Simulation summary

Crystal, Symmetry, Method, Remark, Result
Lu3Sb3TeO12, No. 1, MACE-MPA-0+D3(BJ) (machine-learned potential), -, conventional cell volume (19 atoms) 257.9 Å³; volume per atom 13.57 Å³
CoPSe3, No. 148, r²SCAN+rVV10, -, conventional cell volume (hexagonal axes) 602.7 Å³; number of formula units Z 6
Cu2SiSe2S, Cmc21, MACE-MPA-0 (machine-learned potential), -, conventional cell volume (24 atoms) 482.1 Å³
TaN, P63/mmc, MACE-MPA-0 (machine-learned potential), -, conventional cell volume 43.42 Å³; number of formula units Z 2
Pd3PtSe, No. 63, r²SCAN, -, conventional cell volume 350.8 Å³; number of formula units Z 4
SrCaSn2O6, No. 44, MACE-MPA-0 (machine-learned potential), -, conventional cell volume 267.4 Å³; number of atoms in the cell 20
CaGe(PO4)2, C2/c, PBE0, -, conventional cell volume (48 atoms) 560.2 Å³
SeS2, C2, PET-MAD-S 1.6+D3(BJ) (machine-learned potential), doubtful: it relaxed to a cell whose proportions differ from the given one's by over 8%, conventional cell volume (12 atoms) 314.1 Å³
YGe2NbO8, I-4, GGA-PBEsol, -, conventional cell volume 252.6 Å³; number of formula units Z 2; volume per atom 10.52 Å³
Sc2In2AlN5, R3m, GGA-PBEsol, -, conventional cell volume (hexagonal axes) 334.8 Å³; number of formula units Z 3; volume per atom 11.16 Å³
HfTi3, No. 123, PET-OMAD-S (machine-learned potential), -, conventional cell volume 71.47 Å³; number of formula units Z 1
ordered Mg0.6Zn0.4S, No. 71, PET-OMat-S (machine-learned potential), -, conventional cell volume (20 atoms) 348.1 Å³
Mg2Sn3O8, No. 12, PET-OMAD-S+D3(BJ) (machine-learned potential), -, conventional cell volume (26 atoms) 318.1 Å³
Rb2BrF3, No. 12, r²SCAN+rVV10, -, conventional cell volume 272.4 Å³; number of formula units Z 2
Li2InSb, P4/mmm, GGA-PBEsol, "doubtful: the k-mesh, or the interpolation on it, may be too coarse", conventional cell volume (4 atoms) 79.16 Å³; volume per atom 19.79 Å³
9R lithium metal, -, r²SCAN, -, conventional cell volume (hexagonal axes) 183.4 Å³; number of atoms in the cell 9